{"compound": "Sr₆Bi₂AsP", "space_group": "P2₁/c", "method": "r2SCAN+rVV10 shifted to the HSE06 gap", "calculated absorption threshold measured from the band-gap energy [eV]": 0.14, "direct optical absorption onset E_onset at 10 μm⁻¹ [eV]": 2.08, "linear absorption coefficient (direct transitions, 589 nm) [per μm]": 12, "theoretical maximum power conversion efficiency of a 0.5 μm thick solar cell from direct absorption [%]": 29.0}
{"compound": "C₃₀H₂₈S₂", "space_group": "P1̄", "method": "r2SCAN+rVV10 shifted to the HSE06 gap", "calculated absorption threshold measured from the band-gap energy [eV]": 0.11, "direct optical absorption onset E_onset at 10 μm⁻¹ [eV]": 2.86, "linear absorption coefficient (direct transitions, 589 nm) [per μm]": 0.00}